DFT results

Formula  Space group  Functional  Cell volume [Å³]  Number of atoms in the cell
cubic V6AlGe  Pm-3  PBEsol  105.7  8